DFT results

| compound | symmetry | system | functional | remark | result |
|---|---|---|---|---|---|
| MgGeAs2 | I-42d | Cr dopant on a Mg site (Cr_Mg), at the chemical potential limit most favorable to the defect | r2SCAN with HSE06 band edges | - | formation energy in the +2 charge state with the Fermi level at the valence band maximum 0.91 eV; formation energy in the +1 charge state with the Fermi level at the valence band maximum 0.71 eV; formation energy in the 0 charge state with the Fermi level at the valence band maximum 0.93 eV; formation energy in the -1 charge state with the Fermi level at the valence band maximum 2.09 eV; formation energy in the -2 charge state with the Fermi level at the valence band maximum 4.38 eV |
| AgCuCdSiTe4 | I-4 | Si vacancy (V_Si), at the chemical potential limit most favorable to the defect | r2SCAN+rVV10 with HSE06 band edges | - | formation energy in the +2 charge state with the Fermi level at the valence band maximum 1.76 eV; formation energy in the +1 charge state with the Fermi level at the valence band maximum 2.19 eV |
| monoclinic HfO2 | P21/c | Pd interstitial (Pd_i), at the chemical potential limit most favorable to the defect | r2SCAN with HSE06 band edges | - | formation energy in the -2 charge state with the Fermi level at the valence band maximum 14.01 eV |
| Dy2OS2 | Pnma | interstitial O (O_i), at the chemical potential limit most favorable to the defect | r2SCAN with HSE06 band edges | further charges may be stable | formation energy in the 0 charge state with the Fermi level at the valence band maximum 1.34 eV; formation energy in the -2 charge state with the Fermi level at the valence band maximum 5.54 eV |
| barium magnesium telluride BaMgTe2 | Pnma | H interstitial (H_i), at the chemical potential limit most favorable to the defect | r2SCAN+rVV10 with HSE06 band edges | - | formation energy in the +1 charge state with the Fermi level at the valence band maximum 0.83 eV; formation energy in the -1 charge state with the Fermi level at the valence band maximum 2.44 eV |
| Bi2(SeO3)3 | P21/c | Bi vacancy (V_Bi), crystallographic site 4e at (0.33, 0.13, 0.69), synthesis conditions most favoring the defect | r2SCAN with HSE06 band edges | - | formation energy in the +2 charge state with the Fermi level at the valence band maximum 2.86 eV; formation energy in the -3 charge state with the Fermi level at the valence band maximum 8.29 eV |
| gallium nitride GaN | - | Se dopant on a N site (Se_N), at the chemical potential limit most favorable to the defect | r2SCAN with HSE06 band edges | further charges may be stable | formation energy in the +1 charge state with the Fermi level at the valence band maximum 0.45 eV; formation energy in the 0 charge state with the Fermi level at the valence band maximum 3.62 eV |
| strontium gallium aluminum selenide Sr2GaAlSe5 | Cmc21 | H interstitial (H_i), at the chemical potential limit most favorable to the defect | r2SCAN+rVV10 with HSE06 band edges | further charges may be stable | formation energy in the +1 charge state with the Fermi level at the valence band maximum 0.46 eV; formation energy in the -1 charge state with the Fermi level at the valence band maximum 3.33 eV |